Calculated properties

Calculations on As2 Ba3 Fe2 O5 Sc2 [I4/mmm, #139] with DFT (r2SCAN) yield a volume of 17.6 Å³ per atom. Calculations on Bi1 Pb4 Tl3 [Pmna, #53] with r2SCAN+rVV10 yield a density of 11.36 g/cm³, an energy above competing phases of 28 meV/atom, a cohesive energy of 2.75 eV/atom and a states at Fermi level of 0.52 per eV per atom. With hybrid DFT (HSE06), we obtain for the Ti–Y complex (Ti_{Hf}–Y_{Hf}) in Hf1 O4 Zr1 [Pc, #7] (ordered alloy structure) (remark: the host may rearrange around Ti_Hf–Y_Hf(+1)) a net spin moment (charge +1) of 2 μB. With r2SCAN+rVV10, we obtain for Lu1 Mn1 Rb1 S3 [Cmcm, #63] a quadrupole coupling size (Lu) of 818 MHz, a highest NQR line (Lu) of 171 MHz, a field gradient Vzz (Mn) of -3.88 ×10²¹ V/m², a field gradient's asymmetry (Mn) of 0.19, a quadrupole coupling size (Mn) of 31.0 MHz and a highest NQR line (Mn) of 9.22 MHz. Calculations on Pd1 Rb2 S4 W1 [Fddd, #70] with r2SCAN+rVV10 yield an energy above hull of 15 meV/atom, a cohesive energy of 4.36 eV/atom, a density of 4.52 g/cm³ and a formation energy with spin-orbit coupling of -1.003 eV/atom. Calculations on Sb1 Si1 Te4 [P63/mmc, #194] with r2SCAN+rVV10 yield a volume of 29.7 Å³ per atom. Calculations on Bi3 Te4 [C2/m, #12] with r2SCAN+rVV10 yield a mean Bader charge (Bi) of 0.70 e and a mean Bader charge (Te) of -0.53 e. Calculations on Zr6Os7Ga16 [Fm-3m] with DFT (r2SCAN) yield an elastic constant (C11) of 209 GPa, an elastic constant (C12) of 145 GPa and an elastic constant (C44) of 97.6 GPa. With DFT (r2SCAN), we obtain for FeGa2S4 [I-42m] a calculated band gap of 0.82 eV. With r2SCAN+U, we obtain for Bi1 Co1 O8 Pa2 [I-4, #82] a Neel temperature of 1.2 K, a mean field temperature of 2.7 K, a Curie Weiss temperature of -1.8 K, a magnon bandwidth of 0.41 meV and a fastest magnon speed of 0.20 km/s. With r2SCAN+rVV10, we obtain for In1 Pu3 Rb3 S8 [R-3m, #166] a plasma frequency of 0.27 eV, a rms Fermi velocity of 0.37 ×10⁵ m/s, a resistivity times mean free path of 349 ×10⁻¹⁶ Ω m², a lowest plasma frequency of 0.04 eV, a highest plasma frequency of 0.33 eV and a resistivity times mean free path along best axis of 241 ×10⁻¹⁶ Ω m². Calculations on Al1 Co1 Mg3 Pt1 Y3 [P-6, #174] with DFT (LDA) (remark: doubtful) yield a density of states within about 0.2 eV of the Fermi level of 0.938 states/eV per atom. With DFT (r2SCAN), we obtain for Ag1 Ga3 Mg6 [P21/m, #11] a states at the Fermi level of 0.33 per eV per atom. With r2SCAN+U, we obtain for Ge1 Mn1 O4 Zn1 [Pnma, #62] a mean on site force constant (Zn) of 132 N/m, a mean on site force constant (Mn) of 132 N/m, a mean on site force constant (Ge) of 577 N/m and a mean on site force constant (O) of 222 N/m. With SevenNet-0 (machine-learned potential), we obtain for Bi1 Ca1 O6 Sb1 Sr1 [R3, #146] an energy of formation of -2.08 eV per atom. Calculations on Co1 Fe4 Nb1 [F-43m, #216] with DFT (r2SCAN) yield an interband ε2 (3 eV) of 19 and an interband ε2 (5 eV) of 9.1.